Calculated properties

We ran r²SCAN+SOC on Mn5Co6Al (Cmmm) and found that its magnetic hardness parameter is 0.13 and its spin magnetisation is 1.70 T.

We ran r²SCAN+SOC on Ni2Pd3Pt2 (C2/m) and found that its magnetic hardness parameter is 3.66, its bound on the energy product is 39 kJ/m³ and its spin magnetisation is 0.44 T.

We ran r²SCAN+SOC on MnPd5Ag2 (I4/mmm) and found that its magnetic hardness parameter is 0.57, its bound on the energy product is 47 kJ/m³ and its spin magnetisation is 0.48 T.

When TiFe14Ge (Cmmm) is calculated with r²SCAN+SOC, the magnetic hardness parameter is 0.21 and the spin magnetisation is 2.07 T.

We ran r²SCAN+SOC on ScTiNi14 (P4/mmm) and found that its magnetic hardness parameter is 1.36, its bound on the energy product is 42 kJ/m³ and its spin magnetisation is 0.46 T.